crystal, symmetry, method, main component Vzz of the EFG tensor at Mn [×10²¹ V/m²], quadrupole asymmetry parameter for manganese, unsigned quadrupole coupling constant (QCC) of Mn [MHz], highest zero-field quadrupole resonance frequency of the Mn nuclei [MHz]
Na3Tl3MnI8, R-3m, r2SCAN+U+rVV10, 0.124, 0.00, 0.992, 0.298